Simulation summary

When a substitutional tin impurity at the gallium site (Sn_{Ga}) in Ga4BaO7 (Pmn2_1, No. 31) (4b (0.12 0.68 0.5), allowed μ_i giving the lowest defect E_form) is calculated with r2SCAN with HSE06 band edges, the formation energy with Fermi level in mid gap is 0.11 eV. We ran r²SCAN on Ti3MgO4N2 (P1, No. 1) and found that its density is 4.17 g/cm³, its energy above competing phases is 88 meV/atom and its cohesive energy is 6.30 eV/atom. When Sc6AsN2S3 (C2/m, No. 12) is calculated with r²SCAN, the shear modulus is 83.6 GPa, the Young's modulus is 203 GPa, the Poisson ratio is 0.21, the density is 4.05 g/cm³, the hydrostatic bulk modulus is 117 GPa and the universal anisotropy index is 0.15. We ran r2SCAN+U on V3Si2O8 (Pc, No. 7) and found that its energy of formation is -2.7 eV per atom. When a substitutional iron impurity at the tin site (Fe_{Sn}) in chalcopyrite SnMgAs2 (I-42d, No. 122) is calculated with HSE, the transition level above valence band (-1/-2) is 1.28 eV and the transition level below conduction band (-1/-2) is 0.01 eV. When ZnCaBaAs2 (Cmc2_1, No. 36) is calculated with r2SCAN+rVV10, the rms displacement at 298 K (Ba, a) is 0.098 Å, the rms displacement at 298 K (Ba, b) is 0.096 Å, the rms displacement at 298 K (Ba, c) is 0.127 Å, the rms displacement at 298 K (Ca, a) is 0.094 Å, the rms displacement at 298 K (Ca, b) is 0.108 Å and the rms displacement at 298 K (Ca, c) is 0.089 Å. We ran r2SCAN+rVV10 on ScInSb2Te6 (R3m) (remark: without LO-TO splitting) and found that its top optical phonon is 234 cm⁻¹. We ran r2SCAN+U on Zn3MnO4 (Pmn21) and found that its elastic constant (C44) is 33.7 GPa, its elastic constant (C55) is 33.8 GPa and its elastic constant (C66) is 34.7 GPa. When PtAgNi8La4Sb6 (I-42m, No. 121) is calculated with GGA-PBEsol, the volume is 19 Å³ per atom. We ran r2SCAN+rVV10 on ZnC6H2O4N2·2H2O (P-1, No. 2) and found that its elastic constant (C24) is 3.2 GPa, its elastic constant (C25) is -9.8 GPa, its elastic constant (C26) is -9.8 GPa, its elastic constant (C34) is -10.6 GPa, its elastic constant (C35) is -33.2 GPa and its elastic constant (C36) is -7.7 GPa. We ran r2SCAN+rVV10 shifted to the HSE06 gap on Li4HI5 (Cm, No. 8) and found that its refractive index at 589 nm (along b) is 1.83, its refractive index at 589 nm (at 42° from a) is 1.84 and its refractive index at 589 nm (at 46° from c) is 1.92. When Al6Ni6Zr (Immm, No. 71) is calculated with r²SCAN, the mean Bader charge (Zr) is 1.40 e, the mean Bader charge (Ni) is -1.59 e and the mean Bader charge (Al) is 1.36 e. When RhNiF6 (R-3, No. 148) is calculated with HSE, the sizes of the largest moments within atomic spheres (Ni) is 1.77 μB and the sizes of the largest moments within atomic spheres (Rh) is 0.64 μB. We ran HSE on RhBi2AgO6 (R3, No. 146) and found that its electronic permittivity is 10.4, its refractive index is 3.23, its birefringence is 0.598, its reflectance below the gap is 0.278 and its electronic polarisability is 25.5 Å³ per formula unit. We ran PBE0 on a substitutional oxygen impurity at the nitrogen site paired with a substitutional carbon impurity at the silicon site (O_{N}–C_{Si}) in beta-silicon nitride (remark: some electrons of C_Si–O_N(-3) may be the host's own; C_Si–O_N(-7) can rearrange into a lower defect; the host may rearrange around C_Si–O_N(-7); C_Si–O_N(-7) may not be converged; some electrons of C_Si–O_N(-7) may be the host's own) and found that its transition level above valence band (-3/-7) is 5.94 eV. We ran r2SCAN+U on Na2MnFeO4 (P2/m) and found that its calculated band gap is 0.5 eV.